With r2SCAN, we obtain for tetragonal Nb5Sb4 (I4/m, #87) a width of the energy window where the principal components of Re ε differ in sign of 0.00 eV, a C*ab of 2, a CIELAB lightness of 75, an a* (+ red, − green) of 0.00, a b* component in CIE L*a*b* color space of 2 and a lowest plasma energy ħω_p over all polarisations of 2.65 eV. Calculations on tetragonal Y2InGe2 (P4/mbm, #127) with r2SCAN yield a width of the energy window where the principal components of Re ε differ in sign of 0.00 eV, a C*ab of 6, a CIELAB lightness of 77, an a* (+ red, − green) of 6, a lowest plasma energy ħω_p over all polarisations of 3.44 eV and a Q_LSP (−ε′/ε″) at 250 nm of 0.57.